{"formula": "Ca4MgB3N6", "sg": "Im-3m", "xc": "r2SCAN", "unscreened Drude plasma frequency ħω_p [eV]": 1.73, "lowest bulk plasmon energy [eV]": 1.32, "spectral width of the transmission window above the plasmon [eV]": 0.00, "solar absorptance at zero transmittance [%]": 78, "daylight transmittance of a 10 nm film [%]": 95, "average interband contribution to Im(ε) in the 800–2500 nm range": 4.6}
{"formula": "NbVNiIr", "sg": "Pmmm", "xc": "r2SCAN", "unscreened Drude plasma frequency ħω_p [eV]": 5.05, "minimum Drude plasma frequency over polarization directions [eV]": 4.42, "lowest bulk plasmon energy [eV]": 13.98, "quasi-static Q_LSPR (−ε_1/ε_2) at 633 nm": 0.08, "solar absorptance at zero transmittance [%]": 35, "daylight transmittance of a 10 nm film [%]": 14}
{"formula": "Zr2NbB6", "sg": "P6/mmm", "xc": "r2SCAN", "unscreened Drude plasma frequency ħω_p [eV]": 6.28, "minimum Drude plasma frequency over polarization directions [eV]": 5.58, "lowest bulk plasmon energy [eV]": 21.65, "solar absorptance at zero transmittance [%]": 40, "daylight transmittance of a 10 nm film [%]": 25, "hyperbolic window width [eV]": 0.00}
{"formula": "Y6Zn23", "sg": "Fm-3m", "xc": "r2SCAN", "unscreened Drude plasma frequency ħω_p [eV]": 3.34, "lowest bulk plasmon energy [eV]": 12.78, "quasi-static Q_LSPR (−ε_1/ε_2) at 633 nm": 0.12, "solar absorptance at zero transmittance [%]": 38, "daylight transmittance of a 10 nm film [%]": 19, "average interband contribution to Im(ε) in the 800–2500 nm range": 44}
{"formula": "Mg6IrPt5", "sg": "P2/m", "xc": "r2SCAN", "unscreened Drude plasma frequency ħω_p [eV]": 6.02, "minimum Drude plasma frequency over polarization directions [eV]": 5.53, "lowest bulk plasmon energy [eV]": 16.40, "quasi-static Q_LSPR (−ε_1/ε_2) at 633 nm": 0.71, "solar absorptance at zero transmittance [%]": 30, "daylight transmittance of a 10 nm film [%]": 26}
{"formula": "LaRh2PdGa4", "sg": "R-3m", "xc": "r2SCAN", "unscreened Drude plasma frequency ħω_p [eV]": 4.58, "minimum Drude plasma frequency over polarization directions [eV]": 2.75, "lowest bulk plasmon energy [eV]": 13.88, "quasi-static Q_LSPR (−ε_1/ε_2) at 633 nm": 0.18, "solar absorptance at zero transmittance [%]": 41, "daylight transmittance of a 10 nm film [%]": 33}
{"formula": "BaCa2Au3", "sg": "Cmmm", "xc": "r2SCAN", "unscreened Drude plasma frequency ħω_p [eV]": 5.15, "minimum Drude plasma frequency over polarization directions [eV]": 4.97, "lowest bulk plasmon energy [eV]": 10.27, "quasi-static Q_LSPR (−ε_1/ε_2) at 633 nm": 0.91, "solar absorptance at zero transmittance [%]": 39, "daylight transmittance of a 10 nm film [%]": 63}
{"formula": "ordered Sr0.5Ca0.5La", "sg": "R3m", "xc": "r2SCAN", "unscreened Drude plasma frequency ħω_p [eV]": 1.61, "lowest bulk plasmon energy [eV]": 8.93, "quasi-static Q_LSPR (−ε_1/ε_2) at 633 nm": 0.46, "solar absorptance at zero transmittance [%]": 40, "daylight transmittance of a 10 nm film [%]": 33, "hyperbolic window width [eV]": 0.00}